crystal	symmetry	functional	remark	M_tot per f.u. [μ_B]
cubic CaHg₂TiCl₆	Fm3̄m, no. 225	r2SCAN+rVV10	-	0.00
monoclinic FeCoB₂	P2₁/m, no. 11	DFT (PBE)	other calculations of this phase find no net moment	1.02
orthorhombic Sn₃As₂Se	Immm, no. 71	r2SCAN meta-GGA	-	0.00
defect chalcopyrite zinc indium telluride	-	r2SCAN meta-GGA	-	0.00